Ba2CuGa7 (#35), Sn_{Ga} (site 1 of 5), 1 in every 21 substituted by HSE12s (remark: doubtful) => density of states within about 0.4 eV of the Fermi level 0.295 states/eV per atom
NiMn2Te4 (C2/m) by r2SCAN + spin-orbit coupling => magnetic anisotropy constant 0.65 MJ/m³, magnetic anisotropy energy 0.22 meV per magnetic atom, magnetic anisotropy field 3.7 T, magnetic hardness parameter 2.03, bound on the energy product 39 kJ/m³, spin magnetisation 0.44 T
Li3B7O12 (#2) by r2SCAN => electron Frohlich coupling 2.51, electron polaron binding 242 meV, electron polaron mass 1.2 m_e, hole Frohlich coupling 7.50, mean longitudinal polar phonon 93 meV
LiAg2Al (#225), same cell size and shape as YAg2Al by r2SCAN => theoretical band gap 0.00 eV
Cd2TeSe (#115), Se_{i}, at the chemical potential limit most favorable to the defect by r2SCAN+rVV10 with HSE06 band edges => formation energy with Fermi level in mid gap 1.51 eV
BaPt3GeP (#63) by r2SCAN => states at the Fermi level 0.35 per eV per atom
(HBr)(Br2) (#2) by r2SCAN+rVV10 => cohesive energy 1.82 eV/atom, density 3.80 g/cm³
amorphous SiO2/largely crystalline HfO2 with a layer of Lu-Sr oxide containing 75% Lu and 25% Sr by r2SCAN (remark: a learned potential made the glass) => threshold shift -0.418 V, added thickness 2.463 Å, energy per cation from its crystalline oxide -0.158 eV
half-Heusler LiGaSi, negative charge carriers (e⁻) by r2SCAN + spin-orbit coupling (remark: The undoped crystal's own electrons and holes change the coefficient by 10 μV/K or more up to 10¹⁹ per cm³ at 600 K and up to 10²⁰ at 900 K, and the second set's often at heavier doping and lower temperature too. Those values, of which some even have their sign reversed, hang on the gap, and on giving electrons and holes the same relaxation time. r2SCAN usually makes a gap too narrow. HSE06 gives these bands a gap of 0.54 eV) => Seebeck coefficient at 900 K (doping 1e+18 per cm³) 71 μV/K, Seebeck coefficient at 900 K (doping 1e+19 per cm³) -14 μV/K, Seebeck coefficient at 900 K (doping 1e+20 per cm³) -229 μV/K, Seebeck coefficient at 900 K (doping 1e+21 per cm³) -125 μV/K
K2TlGaF6 (#148) by r2SCAN => mean electron effective mass 1.20 electron masses
Zn4P6N12Te (I-43m), electrons by r2SCAN + spin-orbit coupling => Seebeck coefficient at 600 K (doping 1e+18 per cm³) -672 μV/K, Seebeck coefficient at 600 K (doping 1e+19 per cm³) -474 μV/K, Seebeck coefficient at 600 K (doping 1e+20 per cm³) -279 μV/K, Seebeck coefficient at 600 K (doping 1e+21 per cm³) -111 μV/K
Y2CI2 (R-3m), N substituting for C, 1 in 7 by HSE06+D3(BJ) => substitution energy -2.32 eV
Sc5Ni2Bi (#140) by r2SCAN => formation energy -0.48 eV per atom
Ba2TaSnO6 (#123), under 4 GPa pressure by r2SCAN => volume 14.1 Å³ per atom
Zn2PdO4 (#74) by r2SCAN + spin-orbit coupling (remark: The undoped crystal's own electrons and holes change the coefficient by 10 μV/K or more up to 10¹⁸ per cm³ at 300 K, up to 10²⁰ at 600 K and up to 10²⁰ at 900 K, and the second set's often at heavier doping and lower temperature too. Those values, of which some even have their sign reversed, hang on the gap, and on giving electrons and holes the same relaxation time. r2SCAN usually makes a gap too narrow. HSE06 gives these bands a gap of 1.53 eV) => undoped conductivity over relaxation time (300 K) 0.014 ×10¹⁸ per Ω m s, undoped conductivity over relaxation time (600 K) 0.52 ×10¹⁸ per Ω m s, undoped conductivity over relaxation time (900 K) 2.3 ×10¹⁸ per Ω m s
perfluoromethane (#15) by r2SCAN+rVV10 => nearest neighbours (C–F) 1.32 Å
SrPd5Bi2 (#71) by r2SCAN => plasma frequency 3.75 eV, rms Fermi velocity 5.09 ×10⁵ m/s, resistivity times mean free path 18.9 ×10⁻¹⁶ Ω m², lowest plasma frequency 3.54 eV, highest plasma frequency 3.92 eV, resistivity times mean free path along best axis 16.1 ×10⁻¹⁶ Ω m²
TiTaV2O6 (#1) by r2SCAN+U shifted to the HSE06 gap => theoretical onset above band gap 0.17 eV, onset of direct absorption at 10 per μm 2.50 eV, direct absorption at 589 nm 0.00 per μm, efficiency of an ideal solar cell 0.5 μm thick by direct absorption 16.1 %
Sr6Te3SeS2 (C2/m), (10-1) surface, ending in Sr6Te3SeS2 over Sr6Te3SeS2, from the bulk band edges by HSE06 => surface ionization energy 4.66 eV
BaInAlGe2 (P3m1) by PBEsol => bulk modulus 51 GPa
Mg4ZnO5 (C2/m) by r2SCAN => lattice thermal conductivity along a at 300 K by the Boltzmann equation in r2SCAN 15.57 W/(m K), lattice thermal conductivity along b at 300 K by the Boltzmann equation in r2SCAN 20.38 W/(m K), lattice thermal conductivity along c at 300 K by the Boltzmann equation in r2SCAN 13.90 W/(m K), free path beyond which half of the heat is carried at 300 K by the Boltzmann equation in r2SCAN 49.8 nm, mean lattice thermal conductivity with one isotope of each element at 300 K by the Boltzmann equation in r2SCAN 16.55 W/(m K), share of the heat-carrying phonons' scattering that is by four-phonon collisions at 300 K by the Boltzmann equation in r2SCAN 9.6 %
HfRhSi (#62) by r2SCAN => permittivity at 633 nm (ε1) 6.1, permittivity at 633 nm (ε2) 23
Co3Sn5Ge (C2/m) by r2SCAN => states at the Fermi level per eV per atom of its element (Co 3d) 0.39, states at the Fermi level per eV per atom of its element (Sn 5s) 0.028, states at the Fermi level per eV per atom of its element (Sn 5p) 0.16, states at the Fermi level per eV per atom of its element (Ge 4s) 0.035, states at the Fermi level per eV per atom of its element (Ge 4p) 0.11
Rb5AgO2Te (#123) by mBEEF => formation energy -1.15 eV per atom
Nb4GeC2S (#187) by r2SCAN => interband ε2 (0.5 eV) 52, interband ε2 (0.75 eV) 44, interband ε2 (1 eV) 39, interband ε2 (1.25 eV) 49, interband ε2 (1.5 eV) 38, interband ε2 (2 eV) 19
Ca2Al2Se5 (#164), ε_biax = +1% in the (0001) plane by MACE-MPA-0+D3(BJ) (machine-learned potential) => lowest optical phonon at the zone centre (negative if imaginary) 33.15 cm⁻¹
HfTiS4 (P2/m) by HSE06 + spin-orbit coupling => undoped conductivity over relaxation time (600 K) 0.00035 ×10¹⁸ per Ω m s, undoped conductivity over relaxation time (900 K) 0.023 ×10¹⁸ per Ω m s
TiNb4MoSn2 (#6) by r2SCAN => density 8.64 g/cm³, energy above competing phases 38 meV/atom, cohesive energy 5.54 eV/atom, states at Fermi level 1.09 per eV per atom
Bi2ScO4Cl (#123) by r2SCAN => electron mass (in the ab plane) 0.26 m_e, electron mass (along c) 0.39 m_e
gamma-Cu3SbS3 by r2SCAN+rVV10 => density 5.19 g/cm³, energy above competing phases 42 meV/atom, cohesive energy 3.74 eV/atom [expt.: Cu3SbS3 (skinnerite, P21/c): density = 5.1 g/cm³ (calculated from X-ray cell)]
MgZnS2 (#115) by GW (G0W0 from r2SCAN) => theoretical band gap 4.49 eV
Li2Pd (#191), Va_{Li}^{0}, Li-rich by r2SCAN (remark: Another defect let the crystal relax to a form that is 4 meV per atom lower, so the crystal may be unstable, though in a metal so small a gain may come from the sampling of k-points) => formation energy 0.20 eV